{"compound": "yttrium iron silicide (Y₃Fe₂Si₃)", "space_group": "No. 63", "system": "double counting: fixed, kelvin: 600", "method": "PBEsol+DMFT at 600 K with a fixed double counting", "magnetic ions' share of the states at the poorer edge of the gap by DMFT, taken as 0 if there is no gap or a wide band sets it [%]": 0.0}
{"compound": "manganese cobalt nickel germanide (Mn₂Co₃NiGe₂)", "space_group": "No. 224", "system": "double counting: fixed, kelvin: 600", "method": "PBEsol+DMFT at 600 K with a fixed double counting", "magnetic ions' share of the states at the poorer edge of the gap by DMFT, taken as 0 if there is no gap or a wide band sets it [%]": 0.0}
{"compound": "strontium chromium chloride (SrCrCl₄)", "space_group": "No. 140", "system": "double counting: following, kelvin: 600", "method": "PBEsol+DMFT at 600 K", "magnetic ions' share of the states at the poorer edge of the gap by DMFT, taken as 0 if there is no gap or a wide band sets it [%]": 78, "mean lasting moment of the Cr atoms by DMFT [μB]": 4.0}
{"compound": "BeMnF4", "space_group": "I41/amd", "system": "u: 7.3, double counting: following, kelvin: 600", "method": "PBEsol+DMFT at 600 K with U = 7.3 eV", "magnetic ions' share of the states at the poorer edge of the gap by DMFT, taken as 0 if there is no gap or a wide band sets it [%]": 0.0}
{"compound": "erbium iron carbide (ErFeC₂)", "space_group": "No. 38", "method": "PBEsol+DMFT at 600 K with a fixed double counting", "remark": "4f levels left out", "magnetic ions' share of the states at the poorer edge of the gap by DMFT, taken as 0 if there is no gap or a wide band sets it [%]": 0.0}
{"compound": "MgCrP2O7", "space_group": "C2", "method": "PBEsol+DMFT at 600 K", "magnetic ions' share of the states at the poorer edge of the gap by DMFT, taken as 0 if there is no gap or a wide band sets it [%]": 84, "mean lasting moment of the Cr atoms by DMFT [μB]": 3.9}
{"compound": "Co₅NiPt₂ intermetallic", "space_group": "No. 123", "system": "double counting: fixed, kelvin: 1200", "method": "PBEsol+DMFT at 1200 K with a fixed double counting", "magnetic ions' share of the states at the poorer edge of the gap by DMFT, taken as 0 if there is no gap or a wide band sets it [%]": 0.0}
{"compound": "rhombohedral FeF₃", "space_group": "No. 167", "system": "double counting: following, kelvin: 600", "method": "PBEsol+DMFT at 600 K", "magnetic ions' share of the states at the poorer edge of the gap by DMFT, taken as 0 if there is no gap or a wide band sets it [%]": 54}
{"compound": "barium iron tungsten oxide (Ba₂FeWO₆)", "space_group": "No. 187", "system": "double counting: following, kelvin: 600", "method": "PBEsol+DMFT at 600 K", "magnetic ions' share of the states at the poorer edge of the gap by DMFT, taken as 0 if there is no gap or a wide band sets it [%]": 0.0}
{"compound": "sodium nickel oxide (Na₃NiO₃)", "space_group": "No. 36", "system": "double counting: following, kelvin: 600", "method": "PBEsol+DMFT at 600 K with no U on the anions", "magnetic ions' share of the states at the poorer edge of the gap by DMFT, taken as 0 if there is no gap or a wide band sets it [%]": 44}
{"compound": "lithium magnesium chromium fluoride (LiMgCrF₆)", "space_group": "No. 102", "system": "double counting: following, kelvin: 600", "method": "PBEsol+DMFT at 600 K", "magnetic ions' share of the states at the poorer edge of the gap by DMFT, taken as 0 if there is no gap or a wide band sets it [%]": 87, "mean lasting moment of the Cr atoms by DMFT [μB]": 2.9}
{"compound": "manganese technetium oxide (MnTcO₃)", "space_group": "No. 148", "system": "j: 0.4, double counting: following, kelvin: 600", "method": "PBEsol+DMFT at 600 K with J = 0.4 eV", "magnetic ions' share of the states at the poorer edge of the gap by DMFT, taken as 0 if there is no gap or a wide band sets it [%]": 49}
{"compound": "rubidium cobalt chloride (RbCoCl₃)", "space_group": "No. 123", "system": "double counting: following, kelvin: 600", "method": "PBEsol+DMFT at 600 K", "magnetic ions' share of the states at the poorer edge of the gap by DMFT, taken as 0 if there is no gap or a wide band sets it [%]": 81}
{"compound": "La₂Co₇ intermetallic", "space_group": "No. 166", "system": "u: 6.6, double counting: fixed, kelvin: 600", "method": "PBEsol+DMFT at 600 K with U = 6.6 eV and a fixed double counting", "magnetic ions' share of the states at the poorer edge of the gap by DMFT, taken as 0 if there is no gap or a wide band sets it [%]": 0.0}
{"compound": "infinite-layer CaCuO₂", "system": "u: 12.0, double counting: fixed, kelvin: 600", "method": "PBEsol+DMFT at 600 K with U = 12 eV and a fixed double counting", "magnetic ions' share of the states at the poorer edge of the gap by DMFT, taken as 0 if there is no gap or a wide band sets it [%]": 0.0}
{"compound": "BeMnSiO4", "space_group": "I-4", "system": "double counting: following, kelvin: 600", "method": "PBEsol+DMFT at 600 K", "magnetic ions' share of the states at the poorer edge of the gap by DMFT, taken as 0 if there is no gap or a wide band sets it [%]": 0.0, "mean lasting moment of the Mn atoms by DMFT [μB]": 4.9}
{"compound": "FeAsSe", "space_group": "No. 31", "system": "double counting: fixed, kelvin: 600", "method": "PBEsol+DMFT at 600 K with a fixed double counting", "magnetic ions' share of the states at the poorer edge of the gap by DMFT, taken as 0 if there is no gap or a wide band sets it [%]": 0.0}
{"compound": "YFe5Pt4", "space_group": "Cmmm", "system": "double counting: fixed, kelvin: 600", "method": "PBEsol+DMFT at 600 K with a fixed double counting", "magnetic ions' share of the states at the poorer edge of the gap by DMFT, taken as 0 if there is no gap or a wide band sets it [%]": 0.0, "mean lasting moment of the Fe atoms by DMFT [μB]": 2.5}
{"compound": "chromium osmium oxide (Cr₃OsO₈)", "space_group": "No. 47", "system": "double counting: following, kelvin: 600", "method": "PBEsol+DMFT at 600 K", "magnetic ions' share of the states at the poorer edge of the gap by DMFT, taken as 0 if there is no gap or a wide band sets it [%]": 0.0, "mean lasting moment of the Cr atoms by DMFT [μB]": 2.8}
{"compound": "lanthanum nickel aluminum oxide (La₂NiAlO₆)", "space_group": "No. 12", "system": "u: 12.0, double counting: following, kelvin: 600", "method": "PBEsol+DMFT at 600 K with U = 12 eV", "magnetic ions' share of the states at the poorer edge of the gap by DMFT, taken as 0 if there is no gap or a wide band sets it [%]": 44}
{"compound": "Cs2NiAuO4", "space_group": "P-1", "system": "double counting: following, kelvin: 600", "method": "PBEsol+DMFT at 600 K", "magnetic ions' share of the states at the poorer edge of the gap by DMFT, taken as 0 if there is no gap or a wide band sets it [%]": 34}
{"compound": "O3-type NaCrS2", "space_group": "R-3m", "system": "double counting: following, kelvin: 600", "method": "PBEsol+DMFT at 600 K", "magnetic ions' share of the states at the poorer edge of the gap by DMFT, taken as 0 if there is no gap or a wide band sets it [%]": 62, "mean lasting moment of the Cr atoms by DMFT [μB]": 3.1}
{"compound": "Heusler Co₂HfSn", "space_group": "No. 225", "system": "double counting: fixed, kelvin: 600", "method": "PBEsol+DMFT at 600 K with a fixed double counting", "magnetic ions' share of the states at the poorer edge of the gap by DMFT, taken as 0 if there is no gap or a wide band sets it [%]": 0.0}
{"compound": "lithium nickel vanadium oxide (LiNiVO₄)", "space_group": "No. 74", "system": "double counting: following, kelvin: 600", "method": "PBEsol+DMFT at 600 K", "magnetic ions' share of the states at the poorer edge of the gap by DMFT, taken as 0 if there is no gap or a wide band sets it [%]": 2}
{"compound": "CsTi₂AsTe₂", "space_group": "No. 123", "system": "u: 4.7, j: 0.2, double counting: fixed, kelvin: 600", "method": "PBEsol+DMFT at 600 K with U = 4.7 eV, J = 0.2 eV and a fixed double counting", "magnetic ions' share of the states at the poorer edge of the gap by DMFT, taken as 0 if there is no gap or a wide band sets it [%]": 0.0}
{"compound": "chromium oxide (Cr₂O₃)", "space_group": "No. 167", "system": "double counting: following, kelvin: 600", "method": "PBEsol+DMFT at 600 K", "magnetic ions' share of the states at the poorer edge of the gap by DMFT, taken as 0 if there is no gap or a wide band sets it [%]": 82}
{"compound": "ZrFe6Ge6", "space_group": "P6/mmm", "system": "double counting: fixed, kelvin: 600", "method": "PBEsol+DMFT at 600 K with a fixed double counting", "magnetic ions' share of the states at the poorer edge of the gap by DMFT, taken as 0 if there is no gap or a wide band sets it [%]": 0.0}
{"compound": "rubidium copper fluoride (RbCuF₄)", "space_group": "No. 140", "system": "double counting: following, kelvin: 600", "method": "PBEsol+DMFT at 600 K with no U on the anions", "magnetic ions' share of the states at the poorer edge of the gap by DMFT, taken as 0 if there is no gap or a wide band sets it [%]": 0.0}
{"compound": "titanium cadmium hydride (Ti₃CdH)", "space_group": "No. 221", "method": "PBEsol+DMFT at 600 K with a fixed double counting", "magnetic ions' share of the states at the poorer edge of the gap by DMFT, taken as 0 if there is no gap or a wide band sets it [%]": 0.0}
{"compound": "manganese molybdenum chloride (MnMoCl₆)", "space_group": "No. 148", "system": "u: 5.8, double counting: following, kelvin: 600", "method": "PBEsol+DMFT at 600 K with U = 5.8 eV", "magnetic ions' share of the states at the poorer edge of the gap by DMFT, taken as 0 if there is no gap or a wide band sets it [%]": 0.0}
{"compound": "low-temperature orthorhombic La₂NiO₄", "system": "double counting: following, kelvin: 600", "method": "PBEsol+DMFT at 600 K", "magnetic ions' share of the states at the poorer edge of the gap by DMFT, taken as 0 if there is no gap or a wide band sets it [%]": 0.0}